DFT results

BaCsClI2 (space group Pmmm, No. 47); DFT-PBEsol; unit cell volume (5 atoms): 244.0 Å³
Zn4Mg4S5Se3 (space group R3m, No. 160); PET-OMat-S (machine-learned potential); unit cell volume (hexagonal axes): 1102 Å³; number of formula units Z: 3
copper monoxide (space group P42/mmc, No. 131); SevenNet-0 (machine-learned potential); unit cell volume (Z = 2): 44.43 Å³; volume per atom: 11.11 Å³
LuCsO2 (space group P63/mmc, No. 194); PET-OMAD-S (machine-learned potential); unit cell volume: 137.7 Å³; number of formula units Z: 2
BiSbS2Br2 (space group P-1, No. 2); PET-OMAD-S+D3(BJ) (machine-learned potential); unit cell volume (Z = 2): 296.6 Å³
GaLi2BC2 (space group P-6m2, No. 187); SevenNet-0 (machine-learned potential); unit cell volume: 58.17 Å³; number of formula units Z: 1; volume per atom: 9.694 Å³
Mo5Ta (space group P4/mmm, No. 123); DFT-PBEsol; unit cell volume: 93.98 Å³; number of formula units Z: 1; volume per atom: 15.66 Å³
Zr6FeSn2 (space group P-62m); PET-OMat-S (machine-learned potential); unit cell volume: 193.1 Å³; number of atoms in the cell: 9; volume per atom: 21.46 Å³
InPt2U (space group I4/mmm, No. 139); MACE-MPA-0 (machine-learned potential); unit cell volume (8 atoms): 160.6 Å³
BaSeO2(SO4) (space group P21); DFT-r2SCAN; unit cell volume (18 atoms): 312.1 Å³; volume per atom: 17.34 Å³
MnPt3Sb8 (space group R-3); DFT-r2SCAN; unit cell volume (hexagonal axes): 835.6 Å³; number of formula units Z: 3; volume per atom: 23.21 Å³
Mg5BaSb4 (space group P-3m1, No. 164); HSEsol; unit cell volume (Z = 1): 285.2 Å³